With r2SCAN + spin-orbit coupling, we obtain for monoclinic Rb$_2$Ac$_2$HfS$_6$ [C2/m] a valence-band spin splitting of 0.00 meV, a VB spin-splitting coefficient α of 0.00 eV Å, a CB spin splitting of 0.00 meV and a conduction-band spin-splitting constant α of 0.00 eV Å.
Calculations on hexagonal Cu$_3$P with r²SCAN yield a number of 3d electrons per copper atom in filled states of 9.7, a barycentre of the filled part of the Cu 3d band referenced to the Fermi energy of -3.75 eV, a number of 3p electrons per phosphorus atom in filled states of 4.3 and a barycentre of the filled part of the P 3p band referenced to the Fermi energy of -5.32 eV.
With HSE06+D3(BJ), we obtain for trigonal Hf$_2$ZrNbS$_8$ [P3m1] (external pressure of 8 GPa) an electronic density of states near the Fermi level (within about 0.4 eV) of 0.166 states/eV per atom.
With r²SCAN, we obtain for tetragonal spinel Cu$_2$GeO$_4$ a computed smallest direct gap of 1.60 eV.
Calculations on tetragonal Fe$_2$Rh [I4/mmm] with r²SCAN yield a K$_0$ of 201 GPa.
With r²SCAN, we obtain for hexagonal PrOs$_2$ [P6$_3$/mmc] a formation energy of -0.1 eV per atom.
With HSE06, we obtain for cubic TaCu$_2$In [Fm-3m] (+3% biaxial strain parallel to (110), zero out-of-plane strain) a lowest zone-center optical phonon frequency (negative if imaginary) of 116.4 cm-1.
With r²SCAN, we obtain for Hf11Ga10 [I4/mmm] a product of resistivity and electron mean free path along the least favourable axis of 62.1 ×10⁻¹⁶ Ω m².